| Formula | Space group | Method | Result |
|---|---|---|---|
| RuCoLaSi2 | I-4m2, No. 119 | r2SCAN | distance to the convex hull 13 meV/atom; cohesive energy per atom 5.64 eV per atom; Fermi-level density of states 0.56 per eV per atom; unenhanced Sommerfeld coefficient γ 6.60 mJ/(mol K²); density ρ 6.94 g/cm³ |
| Y3Pd7Au2 | R-3m | r2SCAN | distance to the convex hull 164 meV/atom; cohesive energy per atom 4.73 eV per atom; Fermi-level density of states 0.41 per eV per atom; unenhanced Sommerfeld coefficient γ 11.5 mJ/(mol K²); density ρ 10.45 g/cm³; DFT+SOC formation energy -0.736 eV per atom |